Formula; Space group; Theory; ν of the strongest IR band [1/cm]; Maximum IR mode intensity [km/mol]; sum of IR intensities [km/mol]; Wavenumber of the highest-lying longitudinal polar phonon [1/cm]
ZnB2S4O16; P2_1/c, no. 14; r2SCAN; 880; 2494; 17886; 1414